Calculated properties

amorphous Si45La36Ta19 oxide by r²SCAN (remark: a learned potential made the glass) -> calculated E_g including tail states 4.279 eV
amorphous silicon yttrium oxynitride (Y/(Si+Y) = 0.38, N/(N+O) = 0.07) by HSE06 (remark: a learned potential made the glass) -> calculated E_g including tail states 5.164 eV
amorphous Si79Al12Ti9 oxynitride with 37% N by r²SCAN (remark: a learned potential made the glass) -> calculated E_g including tail states 1.705 eV
amorphous Si82Ta18 oxynitride with 22% N by HSE06 (remark: a learned potential made the glass) -> calculated E_g including tail states 3.469 eV
amorphous Al71Si20Ti9 oxide by HSE06 (remark: a learned potential made the glass) -> calculated E_g including tail states 4.874 eV
amorphous Si39Al37La24 oxynitride with 35% N by HSE06 (remark: a learned potential made the glass) -> calculated E_g including tail states 4.346 eV
amorphous Si73Al20Ta7 oxide by r²SCAN (remark: a learned potential made the glass) -> calculated E_g including tail states 4.297 eV
amorphous Al0.61Si0.32Ti0.07O1.7 by HSE06 (remark: a learned potential made the glass) -> calculated E_g including tail states 4.785 eV
amorphous Si0.47Al0.3La0.23O1.73 by HSE06 (remark: a learned potential made the glass) -> calculated E_g including tail states 5.646 eV
amorphous Al60Ta30Si10 oxide by r²SCAN (remark: a learned potential made the glass) -> calculated E_g including tail states 3.906 eV